Calculated properties

crystal; space group; functional; result
PtPd2; Cmmm; EAM (force field); "cell volume 176.0 Å³; number of atoms in the cell 12"
BaCaSi; P4/nmm; PBE; "cell volume 202.4 Å³; number of formula units Z 2"
Pt3Ag5; Cmmm; SevenNet-l3i5 (machine-learned potential); cell volume (Z = 2) 273.1 Å³
YAsO3; P4_12_12; r²SCAN+rVV10; cell volume (Z = 8) 563.2 Å³
CrWRh10; Cm; PBEsol; "cell volume 323.5 Å³; number of atoms in the cell 24; volume per atom 13.48 Å³"
K2(SH)(SeH); Pm; r²SCAN+rVV10; "cell volume 142.1 Å³; number of formula units Z 1; volume per atom 23.69 Å³"
In2S2Te; Cc; r2SCAN; "cell volume 623.2 Å³; number of formula units Z 4"
Bi3Sb2Te; P-3m1; PBEsol; "cell volume (6 atoms) 189.6 Å³; volume per atom 31.60 Å³"